r²SCAN gives Pd2SnSe3 in P-3m1 a permittivity at 633 nm (ε1) of 0.01 and a permittivity at 633 nm (ε2) of 26.
r²SCAN gives tetragonal HfSc4N4 in I4/m a permittivity at 633 nm (ε1) of -3.4 and a permittivity at 633 nm (ε2) of 8.2.
r²SCAN predicts that tetragonal NiFe2U in P4/mmm has a permittivity at 633 nm (ε1) of 2.3 and a permittivity at 633 nm (ε2) of 31.
r²SCAN gives orthorhombic RuNiFeTa in Pmmm a permittivity at 633 nm (ε1) of 12 and a permittivity at 633 nm (ε2) of 42.
r²SCAN predicts that orthorhombic In2Ca2SrGe in Cmcm has a permittivity at 633 nm (ε1) of 3.7 and a permittivity at 633 nm (ε2) of 20.
r²SCAN predicts that CaRhZn11 in C2/m has a permittivity at 633 nm (ε1) of -13 and a permittivity at 633 nm (ε2) of 19.
r²SCAN predicts that tetragonal Au2YCa in P4/mmm has a permittivity at 633 nm (ε1) of -6.1 and a permittivity at 633 nm (ε2) of 5.0.
r²SCAN predicts that tetragonal RhNiNb2 in P4/mmm has a permittivity at 633 nm (ε1) of -13 and a permittivity at 633 nm (ε2) of 33.
r²SCAN predicts that orthorhombic AuRhTa2 in Pmmm has a permittivity at 633 nm (ε1) of -6.0 and a permittivity at 633 nm (ε2) of 25.
r²SCAN predicts that BaNiSn2 in Cmmm has a permittivity at 633 nm (ε1) of -0.81 and a permittivity at 633 nm (ε2) of 12.
r²SCAN predicts that tetragonal RuFeTaZr in P4mm has a permittivity at 633 nm (ε1) of 7.7 and a permittivity at 633 nm (ε2) of 25.
r²SCAN gives monoclinic CuPtY2 in P2_1/m a permittivity at 633 nm (ε1) of -5.5 and a permittivity at 633 nm (ε2) of 10.
r²SCAN gives hexagonal GaFe3As in P-6m2 a permittivity at 633 nm (ε1) of -0.10 and a permittivity at 633 nm (ε2) of 21.
r²SCAN gives orthorhombic SnCu2Pd3 in Cmmm a permittivity at 633 nm (ε1) of -7.4 and a permittivity at 633 nm (ε2) of 15.
r²SCAN predicts that Cu2AgAu9 in P4/mmm has a permittivity at 633 nm (ε1) of -9.8 and a permittivity at 633 nm (ε2) of 4.0.
r²SCAN gives LaAuZn2 in Amm2 a permittivity at 633 nm (ε1) of -8.0 and a permittivity at 633 nm (ε2) of 22.